Computed values

DFT (r2SCAN) gives rhombohedral KTl2Rh3F12 (R-3m) an electric field gradient V_zz at K of 2.53 ×10²¹ V/m², an asymmetry parameter η of the K EFG tensor of 0.00, a K quadrupolar coupling magnitude of 3.68 MHz, a max. NQR freq. (K) of 1.84 MHz, an electric field gradient V_zz at Tl of -13.8 ×10²¹ V/m² and an asymmetry parameter η of the Tl EFG tensor of 0.00.